r2SCAN meta-GGA gives V2O5 (Fdd2) a self-trapping energy of the electron polaron of 0.34 eV and an electron polaron level depth (E_CBM − ε_pol) of 0.76 eV.
r2SCAN meta-GGA predicts that monoclinic Na3ScV2O8 (#12) has a self-trapping energy of the electron polaron of 0.67 eV and an electron polaron level depth (E_CBM − ε_pol) of 1.77 eV.
r2SCAN meta-GGA predicts that zircon-type ScPO4 has a self-trapping energy of the electron polaron of 0.70 eV and an electron polaron level depth (E_CBM − ε_pol) of 1.55 eV.